Calculated properties

## Al(SeO3)F (P3)
r2SCAN results
magnetic moment: 0.00 μB per formula unit

## NaCl-type NpP
PBEsol+SOC results
magnetic moment: 2.96 μB per formula unit